First-principles data

r²SCAN gives ordered Ga0.5Al0.5F3 (R-3, No. 148) a vibrational entropy (50 K) of 2.8 J/(mol K), a vibrational entropy (100 K) of 15.2 J/(mol K), a vibrational entropy (200 K) of 46.4 J/(mol K), a vibrational entropy (298 K) of 74.0 J/(mol K), a vibrational entropy (600 K) of 134.4 J/(mol K) and a vibrational entropy (1000 K) of 183.2 J/(mol K). r²SCAN gives La3Mg4In4 (Immm) an energy above hull of 0.0 meV/atom, a cohesive energy of 3.09 eV/atom, a states at Fermi level of 0.32 per eV per atom, an unenhanced Sommerfeld coefficient of 8.4 mJ/(mol K²) and a density of 5.36 g/cm³. r²SCAN predicts that TaAs (I41md) has a vibrational entropy (50 K) of 4.2 J/(mol K), a vibrational entropy (100 K) of 17.8 J/(mol K), a vibrational entropy (200 K) of 43.2 J/(mol K), a vibrational entropy (298 K) of 61.0 J/(mol K), a vibrational entropy (600 K) of 94.6 J/(mol K) and a vibrational entropy (1000 K) of 119.8 J/(mol K). r²SCAN predicts that Pd3Pt (I4/mmm) has an energy above hull of 4 meV/atom, a cohesive energy of 4.52 eV/atom, a states at Fermi level of 1.17 per eV per atom, an unenhanced Sommerfeld coefficient of 11.04 mJ/(mol K²), a density of 14.2 g/cm³ and a formation energy with spin-orbit coupling of -0.026 eV/atom.